First-principles data

1. intermetallic NbGa2Al in I-4m2, No. 119: r²SCAN ρ 6.87 g/cm^3, formation energy ΔEcp relative to the most competing phases -16 meV atom⁻¹, cohesive energy 4.35 eV atom⁻¹, DOS at EF 0.12 per eV per atom
2. intermetallic Au2InBi in Pm, No. 6: r²SCAN ħω_p (intraband, unscreened) 7.00 eV, minimum Drude plasma frequency over polarization directions 6.24 eV, first (lowest) plasmon energy 10.95 eV, plasmonic figure of merit −ε′/ε″ at 633 nm 1.1, solar absorptivity of the opaque material 22 %, luminous transmittance of a 10 nm thick film 18 %
3. gold tin telluride AuSn2Te3 in Immm, No. 71: DFT-LDA (remark: doubtful: it includes the strain energy of another functional's geometry) formation enthalpy -0.1 eV atom⁻¹
4. calcium manganese oxide CaMn3O6 in R3, No. 146: PET-OMat-S (machine-learned potential) (remark: without LO-TO splitting) highest phonon wavenumber at q = 0 (without LO–TO splitting) 598 cm-1
5. bixbyite In2O3 in Ia-3, Fe on In's site: the study of a defect (r2SCAN, along one configuration coordinate) full width at half maximum of the defect emission at 300 K 0.48 eV, defect Huang-Rhys factor S 16.5
6. intermetallic SrAu6In4 in P-6, No. 174, (11-20)-oriented surface, SrIn-terminated, with Au beneath: r²SCAN work function φ 3.4 eV
7. intermetallic Zn3Al2 in Fddd, No. 70: r²SCAN Re(ε) at 633 nm -34, dielectric loss factor ε″ at 633 nm wavelength 57
8. Cd2ZnTe2Se in Cmc21: HSE06 + spin-orbit coupling undoped electrical conductivity over relaxation time at 900 K 0.00029 ×10¹⁸ per Ω m s
9. magnesium zinc selenide MgZnSe2 in P-4m2, No. 115: r2SCAN+rVV10 energy above the convex hull 30 meV atom⁻¹, cohesive energy 3.35 eV atom⁻¹, ρ 4.25 g/cm^3
10. RbLi(NH2)2 in Pnma, No. 62, holes: HSE06 + spin-orbit coupling Seebeck coefficient S at T = 300 K and doping concentration 1e+18 cm⁻³ 668 uV/K, Seebeck coefficient S at T = 300 K and doping concentration 1e+19 cm⁻³ 470 uV/K, Seebeck coefficient S at T = 300 K and doping concentration 1e+20 cm⁻³ 274 uV/K, Seebeck coefficient S at T = 300 K and doping concentration 1e+21 cm⁻³ 93 uV/K
11. intermetallic HfZrAu in I4mm, No. 107: r²SCAN stiffness coefficient c11 207 GPa, stiffness coefficient c12 81.3 GPa, stiffness coefficient c13 110 GPa, stiffness coefficient c33 175 GPa, stiffness coefficient c44 74.2 GPa, stiffness coefficient c66 47.1 GPa
12. Fe4CoSi, (101) film, about 11 Å thick (on the ordered crystal's own axes), with Ni for the outermost Fe: r²SCAN magnetization M 1.6 μB/atom
13. intermetallic NbMoRhIr in Pmmm, No. 47: r²SCAN average atomic basin volume of niobium from Bader analysis 12.3 Å^3, average atomic basin volume of molybdenum from Bader analysis 13.8 Å^3, average atomic basin volume of rhodium from Bader analysis 15.9 Å^3, average atomic basin volume of iridium from Bader analysis 18.5 Å^3
14. GaCr2Ti2S8 in Imm2: r²SCAN volume scaling exponent of the magnetic moment 0.38, K 69.4 GPa
15. Cr2Te4O11 in P21/c: r2SCAN+U magnetization M 0.0 μB/atom
16. cobalt monosilicide in Pnma, No. 62, under biaxial strain of -2.4% in the (001) plane: DFT-LDA density of electronic states g(E) within roughly 0.2 eV on either side of the Fermi level 0.467 states/eV per atom
17. intermetallic Th7Os3 in P63mc, No. 186: r²SCAN electronic density of states N(EF) with SO coupling 0.87 per eV per atom
18. AlB7N8 in P3m1, -1% biaxial strain in the (0001) plane: r²SCAN (remark: without LO-TO splitting) highest phonon wavenumber at q = 0 (without LO–TO splitting) 1285 cm-1
19. intermetallic Pd15PtIn4 in P4/mmm, No. 123: r²SCAN interband part of Im ε(ω) at a photon energy of 0.5 eV 87, interband part of Im ε(ω) at a photon energy of 0.75 eV 67, interband part of Im ε(ω) at a photon energy of 1 eV 51, interband part of Im ε(ω) at a photon energy of 1.25 eV 32, interband part of Im ε(ω) at a photon energy of 1.5 eV 25, interband part of Im ε(ω) at a photon energy of 2 eV 22
20. V2C in P-3m1, at 600 K: r²SCAN median group velocity of heat-carrying phonons along the direction of lowest thermal conductivity 3.3 km s⁻¹, median lifetime of heat-carrying phonons along the direction of lowest thermal conductivity 14 ps
21. beta-Ga2O3 in C2/m, N on O's site next to N on O's site: PBE0 complex binding energy (positive if bound) for N_O^{+1} + N_O^{+2} → (N_O–N_O)^{+3} 2.80 eV, complex binding energy (positive if bound) for N_O^{+1} + N_O^{+1} → (N_O–N_O)^{+2} 2.47 eV, complex binding energy (positive if bound) for N_O^{0} + N_O^{0} → (N_O–N_O)^{0} 1.92 eV, complex binding energy (positive if bound) for N_O^{-1} + N_O^{-1} → (N_O–N_O)^{-2} -0.45 eV
22. intermetallic TiTa8 in I4/mmm, No. 139, (301)-oriented surface: GGA-PBEsol γ_surf 2.5 J/m^2
23. Rb2GeS3 in C2/m, No. 12, Al on the Ge site, at the defect's most favorable μ limit: r2SCAN+rVV10 with HSE06 band edges E_form (EF at midgap) 0.40 eV
24. intermetallic CaCoSn2 in Cmcm, No. 63: r²SCAN (remark: metallic, and in good metals electrons carry most of the heat) Pugh's ratio B/G 1.40, longitudinal wave velocity 4.19 km s⁻¹, speed of sound (transverse waves) 2.53 km s⁻¹, Debye-averaged speed of sound 2.80 km s⁻¹, Debye temperature TD 301 K, minimum lattice contribution to the thermal conductivity 0.67 W/m-K
25. barium zinc fluoride in Cmc21, No. 36: r2SCAN0 static dielectric constant 12
26. terbium nickel carbide TbNiC2 in Amm2, No. 38: r²SCAN bare plasma frequency ωpl 3.22 eV, Fermi velocity vF (rms) 4.14 ×10⁵ m/s, electrical resistivity times electron MFP 20.7 ×10⁻¹⁶ Ω m², lowest Drude plasma frequency 2.00 eV, largest intraband plasma frequency 4.55 eV, product of bulk resistivity and mean free path (ρ0λ) along the optimal axis 10.3 ×10⁻¹⁶ Ω m²
27. I-42d CuInTe2(110)/P3221 SiO2(01-11) stack: r2SCAN+rVV10 with HSE06 band edges valence band offset (CuInTe2 relative to SiO2) 3.42 eV, conduction band offset (CuInTe2 relative to SiO2) -3.61 eV
28. intermetallic VIr5Ga4 in P4/mmm, No. 123: r²SCAN calculated bandgap 0.0 eV
29. ScTiSbO6 in P-31c, O vacancy: r2SCAN with HSE06 band edges (remark: further charges may be stable) ZPL (h⁺ capture at q = 0) 2.22 eV, Franck–Condon relaxation energy on hole trapping by the 0 charge state 1.16 eV, average phonon energy ⟨ħω⟩ for hole trapping at a defect of charge 0 52 meV, S (Huang–Rhys, lower bound) for h⁺ capture at q = 0 22.4, classical activation barrier to radiationless hole capture at a centre of charge 0 0.24 eV, photoluminescence peak energy for radiative recombination of a valence-band hole with the defect in charge state 0 1.06 eV
30. scheelite-type HfSiO4 in I41/a, interstitial Na: r2SCAN, against HSE06's band edges donor ionisation energy (EC − ED) 0.90 eV, EA − EV 6.02 eV, trap depth of the deepest defect level, relative to the nearest band edge 0.90 eV
31. BaAgSb in I41md, (100) surface, 9.4 Å film: r²SCAN work function φ 2.9 eV
32. intermetallic Co4InAl3 in Pmmm, No. 47: BEEF-vdW density of electronic states g(E) within roughly 0.4 eV on either side of the Fermi level 0.584 states/eV per atom